First-principles data

Sb17S27 (space group P1)
functional: r2SCAN+rVV10
energy above hull: 71 meV/atom
cohesive energy: 3.20 eV/atom
states at Fermi level: 0.22 per eV per atom
unenhanced Sommerfeld coefficient: 23.3 mJ/(mol K²)
density: 4.48 g/cm³
formation energy with spin-orbit coupling: -0.227 eV/atom

LaPtSi (space group P2_13, cubic)
functional: DFT-r2SCAN
energy above hull: 0.0 meV/atom
cohesive energy: 6.00 eV/atom
states at Fermi level: 0.46 per eV per atom
unenhanced Sommerfeld coefficient: 3.30 mJ/(mol K²)
density: 8.94 g/cm³
formation energy with spin-orbit coupling: -1.234 eV/atom

Sr2Au2Zn3 (space group C2/m, monoclinic)
functional: DFT-r2SCAN
energy above hull: 66 meV/atom
cohesive energy: 2.61 eV/atom
states at Fermi level: 0.50 per eV per atom
unenhanced Sommerfeld coefficient: 8.33 mJ/(mol K²)
density: 7.93 g/cm³
formation energy with spin-orbit coupling: -0.500 eV/atom

Zr4MnRu3 (space group P4/mmm, tetragonal)
functional: DFT-r2SCAN
energy above hull: 38 meV/atom
cohesive energy: 6.14 eV/atom
states at Fermi level: 0.50 per eV per atom
unenhanced Sommerfeld coefficient: 9.52 mJ/(mol K²)
density: 8.53 g/cm³

Pt3Bi4Te2 (space group P31m, trigonal)
functional: r2SCAN+rVV10
energy above hull: 27 meV/atom
cohesive energy: 4.04 eV/atom
states at Fermi level: 0.38 per eV per atom
unenhanced Sommerfeld coefficient: 8.01 mJ/(mol K²)
density: 11.77 g/cm³
formation energy with spin-orbit coupling: -0.275 eV/atom

Sc2Cu2Zn (space group P4/mbm, tetragonal)
functional: DFT-r2SCAN
energy above hull: 41 meV/atom
cohesive energy: 3.73 eV/atom
states at Fermi level: 0.80 per eV per atom
unenhanced Sommerfeld coefficient: 9.40 mJ/(mol K²)
density: 5.58 g/cm³

Ta5AlP2 (space group I4/mcm, tetragonal)
functional: DFT-r2SCAN
energy above hull: 19 meV/atom
cohesive energy: 6.94 eV/atom
states at Fermi level: 0.44 per eV per atom
unenhanced Sommerfeld coefficient: 8.32 mJ/(mol K²)
density: 13.06 g/cm³
formation energy with spin-orbit coupling: -0.682 eV/atom

Ba3Pt3Zn (space group Cmcm, orthorhombic)
functional: DFT-r2SCAN
energy above hull: 54 meV/atom
cohesive energy: 4.29 eV/atom
states at Fermi level: 0.55 per eV per atom
unenhanced Sommerfeld coefficient: 9.03 mJ/(mol K²)
density: 9.27 g/cm³
formation energy with spin-orbit coupling: -0.735 eV/atom